Calculated properties

When KLi2As in Pmmn is calculated with r2SCAN, the electron effective mass mn* (density of states) is 0.28 m₀, the effective density of states in the conduction band at 300 K is 3.7e+18 cm⁻³, the energy separation to the next conduction band is 0.85 eV, the mh* is 0.57 m₀, the density-of-states mass md* for holes is 1.3 m₀ and the Nv at 300 K is 3.9e+19 cm⁻³. When ordered Ba1.5Sr1.5SbN in P6_3/mmc, #194 is calculated with r²SCAN+rVV10, the Vzz(Ba) is 8.56 ×10²¹ V/m², the EFG asymmetry parameter η at the Ba site is 0.93, the magnitude of e²qQ/h at the Ba site is 48.8 MHz, the highest Ba NQR frequency is 27.7 MHz, the Vzz(Sr) is -20.7 ×10²¹ V/m² and the EFG asymmetry parameter η at the Sr site is 0.10. When YScCS in P-6m2, #187 is calculated with HSE06, the volume is 17.1 Å³ per atom. We ran r2SCAN on CrZn2Al in P4/mmm, #123 and found that its plasma frequency is 4.85 eV, its √⟨v_F²⟩ is 6.88 ×10⁵ m/s, its product of resistivity and mean free path is 14.9 ×10⁻¹⁶ Ω m², its minimum unscreened plasma frequency is 3.37 eV, its largest principal plasma frequency is 5.44 eV and its ρ0λ along the best axis is 12.0 ×10⁻¹⁶ Ω m². We ran r²SCAN+rVV10 on MoSi2 (001) deposited on SrCO3 (101) (remark: this method failed a lab check: work of separation) and found that its interfacial work of separation is 0.53 J/m². We ran LDA on Mg2InSbO6 in R3, #146 and found that its theoretical Eg (direct) is 2.529 eV. When tantalum pentoxide in Pbam, #55 is calculated with r2SCAN, the modulus of elasticity in shear is 22.1 GPa, the E-modulus is 50.1 GPa, the Poisson's ratio is 0.13, the theoretical density is 6.06 g cm⁻³, the bulk modulus (K) is 21.4 GPa and the universal anisotropy index (5G_V/GR + KV/KR − 6) is 10. In the lab, Ta2O5 (phase not stated) shows a shear modulus of 58 GPa (effective C44 of textured sputtered film, surface acoustic waves), a Young's modulus of 117 GPa (solid (dense) thin film) and a Poisson's ratio of 0.23 (deposited film). In the lab, Ta2O5 (tantite) shows a density of 8.45 g/cm³ (calculated from X-ray cell). When ordered TiSe2.5S0.5 in Pm, #6 is calculated with HSE06+D3(BJ), the theoretical Eg (direct) is 0.824 eV. When the Hf3AlN (001)/LaYO3 (100) interface is calculated with r²SCAN+rVV10 with HSE06 band edges (remark: this method failed a lab check: a barrier's change between two metals on one substrate), the Ec − EF at the interface is 2.03 eV and the EF − Ev at the interface is 4.33 eV. When tolbachite (copper(II) chloride) (at 300 K) is calculated with r²SCAN+rVV10, the 50% quantile of the κL-weighted phonon frequency distribution is 60 cm^-1 and the 90% quantile of the κL-weighted phonon frequency distribution is 145 cm^-1. When Y4Rh3Au in P4/mmm, #123 is calculated with r2SCAN, the plasma frequency is 4.74 eV, the √⟨v_F²⟩ is 5.76 ×10⁵ m/s, the product of resistivity and mean free path is 13.9 ×10⁻¹⁶ Ω m², the minimum unscreened plasma frequency is 4.69 eV, the largest principal plasma frequency is 4.86 eV and the ρ0λ along the best axis is 13.2 ×10⁻¹⁶ Ω m². We ran r²SCAN+rVV10 on MgTe2O5 (001) deposited on SrO2 (001) and found that its interfacial work of separation is 0.23 J/m², its minimum interfacial distance is 2.51 Å and its interface dipole potential step ΔV is 0.02 eV. When WCoNi2 in I-4m2, #119 is calculated with r2SCAN, the mean W Bader volume is 13.6 Å^3, the mean Co Bader volume is 10.9 Å^3 and the mean Ni Bader volume is 10.9 Å^3. We ran rVV10 on LaBrI2 in Cmcm, #63 and found that its lowest zone-center optical phonon frequency (negative if imaginary) is 47.45 cm^-1. When TaNb8 in I4/mmm, #139 is calculated with r2SCAN, the NN Nb–Nb separation is 2.85 Å and the NN Ta–Nb separation is 2.87 Å. When BiPtAlO6 in P-31c, #163 is calculated with r2SCAN, the 1D u_rms(Bi) at 298 K is 0.052 Å, the 1D u_rms(Pt) at 298 K is 0.048 Å, the 1D u_rms(Al) at 298 K is 0.061 Å and the 1D u_rms(O) at 298 K is 0.073 Å. We ran r2SCAN on calcium carbonate in P321, #150 and found that its specific heat at constant volume at 298 K is 0.793 kJ/(kg K). When NpNi2Ge2 in I4/mmm, #139 is calculated with rVV10 (remark: not the ground state), the density of states within about 0.2 eV of the Fermi energy is 1.500 states/eV per atom, the DOS spin polarization near EF is 35.36 % and the highest spin moment of any atom is 3.578 μB. When KNaFe2Cl8 in C2/m is calculated with HSE06, the magnitude of the largest Fe magnetic moment within atomic spheres is 3.94 μB and the magnitude of the largest Cl magnetic moment within atomic spheres is 0.15 μB. When TiTa in P4/nmm, #129 is calculated with r2SCAN, the plasma frequency is 4.93 eV, the √⟨v_F²⟩ is 3.65 ×10⁵ m/s, the product of resistivity and mean free path is 7.95 ×10⁻¹⁶ Ω m², the minimum unscreened plasma frequency is 4.75 eV, the largest principal plasma frequency is 5.02 eV and the ρ0λ along the best axis is 7.66 ×10⁻¹⁶ Ω m². We ran PBEsol on Ga3B2As5 in Imm2 and found that its enthalpy of formation is -0.08 eV/atom. When the (110) facet of YZr4N4 in I4/m, #87 (a half layer of Y termination above ZrN) is calculated with r2SCAN, the shift of the outer Y atoms toward the vacuum, relative to the slab midplane is 0.04 Å. When WSn3S6Te2 in P3m1 is calculated with r2SCAN, the density of states within about 0.4 eV of the Fermi energy is 0.198 states/eV per atom. When YGe (111) deposited on Te2SO7 (010) is calculated with r²SCAN+rVV10, the minimum interfacial distance is 2.19 Å and the interface dipole potential step ΔV is -2.96 eV.